Calculated properties

* rock-salt yttrium monoselenide [Fm-3m, No. 225]: LAK density of states within about 0.2 eV of the Fermi level 0.513 states/eV per atom, mean Fermi velocity 8.273 10⁵ m/s
* Ru2Co2GeSi [P4mm, No. 99]: GGA-PBEsol density of states within about 0.2 eV of the Fermi level 1.109 states/eV per atom, spin polarisation near the Fermi level -3.36 %, largest spin moment on one atom 0.973 μB